Simulation summary

compound	symmetry	case	functional	remark	result	observed
TaV2Rh	P42/mmc	-	DFT (r2SCAN)	-	volume 14.7 Å³ per atom	-
Hf4ZrS9Te	P3m1	+3% uniaxial strain along [11-20]	rVV10	-	lowest optical phonon at the zone centre (negative if imaginary) 12.32 cm⁻¹	-
Nd11Ni4In9	Cmmm	-	DFT (r2SCAN)	-	plasma frequency 2.32 eV; rms Fermi velocity 2.95 ×10⁵ m/s; resistivity times mean free path 30.8 ×10⁻¹⁶ Ω m²; lowest plasma frequency 1.55 eV; highest plasma frequency 3.25 eV; resistivity times mean free path along best axis 15.9 ×10⁻¹⁶ Ω m²	-
tetragonal Rh3MgLa2As4	P-4m2, tetragonal	-	DFT (r2SCAN)	-	electrons per atom (filled shells, La 5d) 2.2; band centre from the Fermi level (filled shells, La 5d) -2.77 eV; electrons per atom (filled shells, La 4f) 0.2; band centre from the Fermi level (filled shells, La 4f) -1.79 eV; electrons per atom (filled shells, Rh 4d) 8.4; band centre from the Fermi level (filled shells, Rh 4d) -2.66 eV	-
tetragonal AgTiZr	P4/mmm, tetragonal	-	r2SCAN-L	-	formation energy -0.02 eV per atom	-
IrSi(011) (Pnma) deposited on SrO(100) (Fm-3m)	-	-	r2SCAN+rVV10	-	shortest distance across 1.72 Å; interface dipole 3.48 eV	-
FeAs2	Pnnm	Si on As's site, in the growth that favours it most	r2SCAN with HSE06 band edges	further charges may be stable	formation energy with Fermi level in mid gap 0.91 eV	-
orthorhombic MnVP2	Pmc21, orthorhombic	-	DFT (r2SCAN)	-	log moment slope with log volume 2.12; hydrostatic bulk modulus 76.1 GPa	-
triclinic C24H20Cl2N4	P-1, triclinic	-	r2SCAN+rVV10	-	energy above hull 251 meV/atom; cohesive energy 5.09 eV/atom; density 1.50 g/cm³	-
monoclinic Ga4Pt2La3	C2/m, monoclinic	-	DFT (r2SCAN)	-	states at Fermi level with spin-orbit coupling 0.65 per eV per atom	-
triclinic C10H16Li4N2O10	P-1, triclinic	-	hybrid DFT (HSE06)	-	calculated band gap 6.09 eV	-
cubic Sn3CaSe4	Pm-3m, cubic	-	optB88-vdW	-	formation energy -0.98 eV per atom	-
tetragonal Zn3Cu4Mg	P4/mmm, tetragonal	-	DFT (r2SCAN)	-	absorption of a small sphere in water (400 to 700 nm) 24 μm²/μm³; absorption of a small sphere in water (700 to 1350 nm) 0.62 μm²/μm³	-
tetragonal CuPdV3	I4mm, tetragonal	(001) in-plane biaxial strain of -3%	DFT-PBEsol	-	volume 12.7 Å³ per atom	-
monoclinic Mn2Se3S	Pm, monoclinic	-	r2SCAN+rVV10	-	site moments (S) -0.10 μB	-
UB4O8	C2/c	-	r2SCAN+U	-	vibrational free energy (50 K) 117 meV/atom; vibrational free energy (100 K) 117 meV/atom; vibrational free energy (200 K) 112 meV/atom; vibrational free energy (298 K) 104 meV/atom; vibrational free energy (600 K) 52 meV/atom; vibrational free energy (1000 K) -64 meV/atom	-
AgHgF4	I4/mcm	at 300 K	DFT (r2SCAN)	-	cubic forces at classical thermal displacements percent of harmonic 25; four phonon percent of heat carrying phonons scattering 16; tunnelling percent of conductivity 20	-
trigonal Fe2Sr3GeO9	P-3m1, trigonal	-	hybrid DFT (HSE06)	-	calculated gap of one spin 2.37 eV	-
W0.75Nb0.25	Im-3m, cubic	configurationally random alloy	DFT (r2SCAN)	-	formation energy -0.05 eV per atom	-
monoclinic C2H14B2N2	P21/c, monoclinic	-	r2SCAN+rVV10	-	elastic constant (C11) 17.4 GPa; elastic constant (C12) 8.4 GPa; elastic constant (C13) 7.6 GPa; elastic constant (C22) 23.0 GPa; elastic constant (C23) 5.9 GPa; elastic constant (C33) 13.3 GPa	-
triclinic BiNiO5As	P-1, triclinic	-	r2SCAN+U and HSE06	-	highest polar longitudinal frequency 886 cm-1	-
orthorhombic Al2Zn3Au8	Cmmm, orthorhombic	-	DFT (r2SCAN)	-	calculated band gap 0.00 eV	-
monoclinic FeCaO2I	C2/m, monoclinic	-	r2SCAN+U shifted to the HSE06 gap	-	refractive index at 589 nm (along c) 1.98; refractive index at 589 nm (at 20° from b) 2.09; refractive index at 589 nm (at 22° from a) 2.11	-
tetragonal Zr5Te4	I4/m, tetragonal	(001) in-plane biaxial strain of -4.5%	WC	-	density of states within about 0.2 eV of the Fermi level 0.594 states/eV per atom	-
Nb2Co3Ir3	P-6m2	-	DFT (r2SCAN)	-	field gradient Vzz (Co) 3.43 ×10²¹ V/m²; field gradient's asymmetry (Co) 0.84; quadrupole coupling size (Co) 34.8 MHz; highest NQR line (Co) 6.89 MHz	-
Mn3Ge	P63/mmc	-	HISS	-	calculated band gap 0.00 eV	Mn3Ge (phase not stated): band gap 0 eV (a metal, no gap)
La0.5Y0.5ScO3/CaHfO3 interface on a (001) La0.5Y0.5ScO3 substrate	-	-	a dielectric-dependent hybrid+SOC	-	hole barrier from the first layer into the second 0.398 eV; calculated first layer's gap 6.313 eV; calculated second layer's gap 6.684 eV	-
triclinic TiPuF6	P-1, triclinic	-	r2SCAN+U	-	energy above hull 94 meV/atom; density 5.23 g/cm³	-
FeAlIrO6	P-31c	-	r2SCAN+U	-	net magnetic moment 0.22 μB per atom	-
Hf2S(10-10) (P63/mmc) deposited on Ti2Se(010) (Pnnm)	-	-	r2SCAN+rVV10	-	work of separation 3.01 J/m²; shortest distance across 2.47 Å; contact potential 0.48 eV	-
orthorhombic Ni4MgO8	Imm2, orthorhombic	-	r2SCAN+U	-	net magnetic moment 0.15 μB per atom	-
triclinic WLiF6	P-1, triclinic	-	hybrid DFT (HSE06)	-	sizes of the largest moments within atomic spheres (W) 0.44 μB	-